1. B2CPt2Y (110) surface [No. 139]: DFT (r2SCAN) surface energy 1.56 J/m2
2. PtSc3Zn2 [No. 164]: DFT (PBEsol) lowest optical phonon at the zone centre (negative if imaginary) 65.91 cm⁻¹, resistivity from phonons at 300 K (in the basal plane) 40.70 μΩ cm, resistivity from phonons at 300 K (along c) 62.23 μΩ cm, electron-phonon coupling constant λ 0.532, electrons' mean free path at 300 K 3.130 nm
3. Cl12La7Os [No. 148]: r²SCAN+rVV10 mean Bader basin volume (La) 23.5 Å³, mean Bader basin volume (Os) 35.5 Å³, mean Bader basin volume (Cl) 35.1 Å³
4. C3Hf4Se [No. 65]: hybrid DFT (HSE06) theoretical band gap 0.00 eV
5. Be4O7W [No. 216]: hybrid DFT (HSE06) theoretical least direct gap 4.15 eV, theoretical band gap with spin-orbit coupling 4.01 eV, theoretical least direct gap with spin-orbit coupling 4.01 eV
6. Cr2SnO5 [R-3m]: r²SCAN+U+rVV10 volume 11.2 Å³/atom
7. BaGeO6Te (0001) surface [No. 188], terminated by a half layer of Ba over 3 O, from the bulk band edges: hybrid DFT (HSE06) surface electron affinity 0.10 eV
8. AgAu4Pt [No. 36]: DFT (r2SCAN) states at the Fermi level 0.33 per eV per atom